Simulation summary

HgCdTe₂ (P4̄m2, No. 115)
functional: DFT (r2SCAN)
unit cell dimension a: 4.648 Å
unit-cell parameter c: 6.548 Å
density: 6.669 g cm⁻³
average nearest-neighbour interatomic distance: 2.841 Å

BiPO4 (P21/m), electrons
functional: HSE06 with spin–orbit coupling
thermopower S with 1e+18 carriers/cm³ at 600 K: -756 uV/K
thermopower S with 1e+19 carriers/cm³ at 600 K: -558 uV/K
thermopower S with 1e+20 carriers/cm³ at 600 K: -361 uV/K
thermopower S with 1e+21 carriers/cm³ at 600 K: -172 uV/K

Zn₂Pd₂La₄BC (I4/mmm, No. 139)
functional: DFT-PBEsol
heat of formation: -0.25 eV/atom

Hf2RuPd (P4/mmm)
functional: DFT (r2SCAN)
shear modulus μ: 60.6 GPa
elastic modulus: 164 GPa
Poisson coefficient: 0.35
density: 13.4 g cm⁻³
bulk modulus of elasticity: 182 GPa
universal elastic anisotropy index: 0.14